DFT results

r2SCAN+U predicts that TlMn2S4 (space group P2/m) has a largest atomic magnetic moment of 3.81 μB, a magnetization of 0.50 T, a magnitude of the spin polarization at the Fermi level of 100 % and a min(E_non-FM) − EFM of 33 meV per magnetic atom. Eliashberg theory (on r2SCAN's linear response, with PBEsol's spin-orbit correction) predicts that moncheite (PtTe2) has a linear specific heat coefficient γel (r2SCAN, incl. any SOC correction) of 3.67 mJ/(mol K²), an anisotropic Eliashberg Tc (r2SCAN, with any spin-orbit correction) of 0.0 K, a dimensionless e-ph coupling constant of 0.35, an isotropic Eliashberg Tc (r2SCAN, SOC-corrected where applicable) of 0.0 K, a λ⟨ω²⟩ (r2SCAN, with any SOC correction) of 65 meV² and a r2SCAN logarithmically averaged phonon energy ħω_log, with the spin-orbit coupling correction if any of 11.0 meV.